Calculated properties

With r2SCAN meta-GGA, we obtain for tetragonal LaRu₂SiAs (I4mm) an unsigned quadrupole coupling constant (QCC) of Ru of 28.5 MHz, a highest Ru NQR frequency of 8.27 MHz, a V_zz(Si) of 4.59 ×10²¹ V/m², a quadrupole asymmetry parameter for silicon of 0.00, a V_zz(As) of 6.38 ×10²¹ V/m² and a quadrupole asymmetry parameter for arsenic of 0.00.

Calculations on alpha-MgCl₂ (R3̄m) with r2SCAN+rVV10 yield a phonon free energy F_ph(50 K) of 38 meV per atom, a phonon free energy F_ph(100 K) of 35 meV per atom, a phonon free energy F_ph(200 K) of 20 meV per atom, a phonon free energy F_ph(298 K) of -5 meV per atom, a phonon free energy F_ph(600 K) of -124 meV per atom and a phonon free energy F_ph(1000 K) of -341 meV per atom.

Calculations on monoclinic SrHfS₃ (C2/m) with HSE06 hybrid DFT yield a theoretical smallest direct gap of 2.02 eV, a bandgap calculated with spin–orbit coupling (SOC) of 1.92 eV and a theoretical minimum direct band gap with spin-orbit coupling of 2.01 eV.

Calculations on monoclinic K₂Al₂Sb₃ (P2₁/c) with r2SCAN+rVV10 yield a mean Bader effective charge Q_B of K of 0.77 e, a mean Bader effective charge Q_B of Al of 1.67 e and a mean Bader effective charge Q_B of Sb of -1.62 e.

With r2SCAN meta-GGA, we obtain for BaSrZr2As4O16 (C2/m) (+2.4% shear strain between [010] and [001]) a mean nearest-neighbor separation of 1.800 Å, a minimum distance from Sr to its nearest neighbors of 2.648 Å and a longest Sr bond length in the first coordination shell of 2.678 Å.

Calculations on tetragonal ScPd₄Au₃ (I4/mmm) with r2SCAN meta-GGA yield an average Bader volume of Sc of 9.8 Å³, an average Bader volume of Pd of 16.4 Å³ and an average Bader volume of Au of 18.2 Å³.

With r2SCAN meta-GGA, we obtain for tetragonal Ru₂In₂Ga (P4/mbm) a spectral position of the reflectivity minimum of 440 nm and a reflectivity at the dip of 35 %.

With the study of adsorption in HSE06 (starting from r2SCAN+rVV10's structures), we obtain for the (110) surface of zinc-blende InP (F-43m) an adsorption energy E_ads of O at the HSE06 level of 1.11 eV, an adsorption energy E_ads of S at the HSE06 level of 0.33 eV and a HSE06 adsorption energy difference ΔE_O* − ΔE_S* of 0.77 eV.

With r2SCAN+U, we obtain for Fe10O11 (P-1) a bulk modulus K of 167 GPa.

Calculations on the interface between HfNi₂Si₂ and c-BN(110) with r2SCAN meta-GGA yield an areal energy density of the interface of 3.17 J/m².

With r2SCAN meta-GGA, we obtain for tetragonal La₃Mg₄ (I4/mmm) a real part of the relative permittivity at 633 nm of -14 and an imaginary part of the relative permittivity at 633 nm of 21.

With r2SCAN+U, we obtain for Sm2CoMnO6 (P21/c) (remark: 4f levels left out; 4f moments left out) a dE_g/dP of 4.3 meV/GPa, a theoretical dE_g/d ln V of -0.79 eV, a volume scaling exponent of the magnetic moment of 0.22 and a bulk modulus of 183 GPa.

Calculations on tetragonal NaPuMoO₄(SeO₄) (I4̄) with r2SCAN meta-GGA yield an in-plane (ab) hole effective mass of 15 m_e.

With HSE06 hybrid DFT, we obtain for CuNi2TeO6 (P1) an ε_∞ of 4.48, a refractive index n of 2.12, a birefringence of 0.079, a normal-incidence reflectance below the band gap of 0.128 and an electronic contribution to the polarizability of 13.5 Å³ per formula unit.

With r2SCAN meta-GGA, we obtain for orthorhombic CaMg₂ZnF₈ (Cmmm) a DOS effective mass m_d* of the conduction band of 0.56 m_e, an effective density of states in the conduction band at 300 K of 1.1e+19 per cm³, a ΔE to next CB of 2.69 eV, a m_h of 4.1 m_e, a m_h* (DOS) of 18 m_e and a VB effective density of states at 300 K of 1.9e+21 per cm³.

Calculations on melt-quenched amorphous Al₃₄.₇Hf₇.₁O₄₁.₉N₁₆.₃ with r2SCAN+rVV10 (remark: a learned potential made the glass) yield a harmonic specific heat at 100 K of 0.160 J/(g K), a harmonic specific heat at 150 K of 0.275 J/(g K), a harmonic specific heat at 200 K of 0.378 J/(g K), a harmonic specific heat at 250 K of 0.463 J/(g K), a harmonic specific heat at 300 K of 0.529 J/(g K) and a harmonic specific heat at 400 K of 0.620 J/(g K).

With r2SCAN+U+rVV10 shifted to the HSE06 gap, we obtain for monoclinic TlCuVCl₅ (C2/c) a theoretical absorption onset relative to the band gap of 0.02 eV, an energy at which direct absorption first reaches 10 per micrometre of 1.85 eV, a direct contribution to the absorption coefficient at 589 nm of 43 per μm and a η_max of an ideal 0.5 μm thick solar cell (direct transitions only) of 26.6 %.

Calculations on Ag2AuIn4 (C2/m) with DFT-LDA yield an E_form of -0.05 eV per atom.

Calculations on a film of trigonal La₂O₂Se(0001) on monoclinic As₂Te₃(001) with r2SCAN+rVV10 with HSE06 band edges yield a barrier height for holes going from La₂O₂Se to As₂Te₃ of -0.26 eV and a barrier height for electrons going from As₂Te₃ to La₂O₂Se of 2.33 eV.

Calculations on orthorhombic Mg₂CuZn₂ (Pmmn) with r2SCAN meta-GGA yield a ρλ along the worst axis of 14.5 ×10⁻¹⁶ Ω m².

With r2SCAN+U+rVV10, we obtain for trigonal VBr₂ (P3̄m1) (at 600 K) a cubic anharmonic force as a percentage of the harmonic force at classical thermal displacements of 29, a percentage contribution of four-phonon processes to the scattering of heat-carrying phonons of 22 and a tunnelling contribution as a percentage of thermal conductivity of 1.

Calculations on cubic YPtAu₄ (F4̄3m) with DFT (PBEsol) yield a D(E) averaged from about 0.2 eV below to about 0.2 eV above E_F of 0.537 states/eV per atom.

With r2SCAN meta-GGA, we obtain for hexagonal Zr₃Ti₂Pt₃ (P6₃/mcm) a zirconium 4d occupation number per atom of 3.0, a mean energy of the filled zirconium 4d states measured from the Fermi level of -2.21 eV, a titanium 3d occupation number per atom of 2.9, a mean energy of the filled titanium 3d states measured from the Fermi level of -1.79 eV, a platinum 5d occupation number per atom of 8.8 and a mean energy of the filled platinum 5d states measured from the Fermi level of -4.21 eV.

With r2SCAN meta-GGA, we obtain for tetragonal Co₃ZnAl₄ (P4/mmm) a volume-normalized absorption cross section of a small nanosphere in water (400–700 nm) of 16 μm²/μm³ and a volume-normalized absorption cross section of a small nanosphere in water (700–1350 nm) of 4.8 μm²/μm³.